Computed values

According to r²SCAN+U, ZrV₂O₆ [Cm] has a total magnetic moment of 0.00 μB per formula unit.

At the r2SCAN level, Ta₃W₆As [P4/mmm] shows a total magnetic moment of 0.00 μB per formula unit.

At the PBE level, SrRu₆AlAs₃ [P6̄m2] shows a total magnetic moment of 0.00 μB per formula unit.

According to PBE, WTaCo6 [P-6m2] (remark: other calculations of this phase find no net moment) has a total magnetic moment of 1.56 μB per formula unit.

According to PBE, Cr₂VTe₄ [C2/m] has a total magnetic moment of 8.97 μB per formula unit.

At the r²SCAN+rVV10 level, K₃Na₃Bi₇Te₁₄ [Pm] shows a total magnetic moment of 0.00 μB per formula unit.

At the r2SCAN level, K₃Rh₂ [P1̄] (remark: the magnetic order is undecided) shows a total magnetic moment of 0.42 μB per formula unit.

At the r²SCANh level, Ba₄AsTe₂Br [I4/mmm] shows a total magnetic moment of 0.00 μB per formula unit.

At the LDA level, NbAlCo₂ [Amm2] shows a total magnetic moment of 0.00 μB per formula unit.

At the r2SCAN level, V₂AuN [R3̄m] shows a total magnetic moment of 0.00 μB per formula unit.

At the r²SCAN+rVV10 level, orthorhombic LaTiO₃ [Pnma] shows a total magnetic moment of 0.00 μB per formula unit.

At the r2SCAN level, MnCo₂Ni₅ [Fmm2] shows a total magnetic moment of 11.02 μB per formula unit.